Computed values

Crystal & Space group & Theory & Result \\
\hline
tetragonal ZnCu$_3$O$_4$ & P$\bar{4}$m2 & r²SCAN & unit cell volume (80 atoms) 881.6 Å³ \\
LiV2O2F3 & Cc & r2SCAN+U & unit cell volume 346.2 Å³; number of formula units Z 4 \\
orthorhombic VMo$_2$TiTe$_8$ & Pmm2 & r2SCAN+rVV10 & unit cell volume (Z = 1) 313.1 Å³ \\
hexagonal cobalt(II) sulfide & - & TPSS & unit cell volume (4 atoms) 49.54 Å³; volume per atom 12.39 Å³ \\
trigonal HfSiC$_2$ & P3m1 & PET-OMAD-S (machine-learned potential) & unit cell volume (Z = 4) 208.1 Å³ \\
rhombohedral Pb$_2$Au$_2$Mg$_2$Sr & R$\bar{3}$m & PET-MAD-S 1.6 (machine-learned potential) & unit cell volume (hexagonal axes) 523.6 Å³; number of formula units Z 3; volume per atom 24.94 Å³ \\
La6FeAs2 & P-62m & r2SCAN+rVV10 & unit cell volume 249.5 Å³; number of formula units Z 1 \\
triclinic AgGe$_{20}$O$_{36}$ & P$\bar{1}$ & r²SCAN & unit cell volume 595.1 Å³; number of formula units Z 1 \\
monoclinic barium tellurite & P2$_1$/m & r2SCAN+D3 & unit cell volume (Z = 2) 184.1 Å³ \\
monoclinic Cd$_3$BeO$_4$ & Cm & GGA-PBE & unit cell volume (16 atoms) 224.8 Å³ \\
Rb12KO7 & R-3 & r2SCAN+rVV10 & unit cell volume (hexagonal axes) 1777 Å³; number of formula units Z 3 \\
monoclinic SnPtSb & P2/m & r²SCAN & unit cell volume 142.3 Å³; number of atoms in the cell 6 \\
tetragonal VLiRbKTe$_4$ & I$\bar{4}$ & LDA & unit cell volume 542.1 Å³; number of formula units Z 2 \\
spinel magnesium gallate & - & GFN1-xTB (tight binding) & unit cell volume 617.6 Å³; number of atoms in the cell 56 \\
Li2AgCuF6 & R-3 & r²SCAN & unit cell volume (hexagonal axes) 342.3 Å³; number of atoms in the cell 30 \\
trigonal Cd$_2$SeTe & P3m1 & Stillinger-Weber (force field) & unit cell volume 122.9 Å³; number of formula units Z 1; volume per atom 30.73 Å³ \\